{"compound": "Sr4Ca3Co4GeP8O32", "space_group": "P1, No. 1", "method": "r2SCAN+U", "total spin moment [μB per formula unit]": 0.00}
{"compound": "RuIr2Co3", "space_group": "P3m1", "method": "PW91", "remark": "another spin order may be lower", "total magnetic moment per formula unit [μB]": 4.81}
{"compound": "C13H9CoN5O5", "space_group": "C2/c, No. 15", "method": "r2SCAN+rVV10", "magnetic moment [μB/formula unit]": 3.00}
{"compound": "Ga2Cu2Dy", "space_group": "I4/mmm, No. 139", "method": "PBEsol+SOC", "remark": "other calculations of this phase find no net moment", "net magnetic moment [μB/formula unit]": 4.75}
{"compound": "Y2Ge", "space_group": "Pnma, No. 62", "method": "r2SCAN", "total spin moment [μB/formula unit]": 1.9}
{"compound": "BiS2 (bismuth disulfide)", "space_group": "C2/m, No. 12", "method": "HSE06+D3", "total magnetic moment [μB per formula unit]": 0.00}
{"compound": "β-cobalt aluminide", "method": "BLYP", "magnetic moment per formula unit [μB]": 0.00}
{"compound": "Zr2Si2AsTe", "space_group": "I4/mmm, No. 139", "method": "r2SCAN", "total spin moment per formula unit [μB]": 0.00}
{"compound": "VBi6O12", "space_group": "R-3, No. 148", "method": "r2SCAN", "magnetic moment [μB/formula unit]": 0.00}
{"compound": "VCu3Cs2F12", "space_group": "C2/m, No. 12", "method": "PBE+U", "net moment per formula unit [μB]": 0.00}
{"compound": "NiCoFe14", "space_group": "I4/mmm, No. 139", "method": "SCAN+rVV10", "remark": "another spin order may be lower", "magnetic moment [μB/formula unit]": 38.88}
{"compound": "SC16 copper(I) chloride", "method": "r2SCAN", "total spin moment [μB per formula unit]": 0.00}
{"compound": "K2SrIn3B4SbN4", "space_group": "P3m1", "method": "r2SCAN", "net magnetic moment [μB per formula unit]": 0.00}
{"compound": "Sn2CuCd3O8", "space_group": "Pm, No. 6", "method": "PBE", "remark": "another spin order may be lower", "magnetic moment [μB/formula unit]": 1.00}
{"compound": "RuV4TaO12", "space_group": "Cmmm", "method": "r2SCAN", "remark": "doubtful; another spin order may be lower", "net moment m per formula unit [Bohr magnetons]": 3.00}
{"compound": "RbAgVO3", "space_group": "Cmcm", "method": "PBE+U", "remark": "another spin order may be lower", "total magnetic moment [μB/formula unit]": 1.00}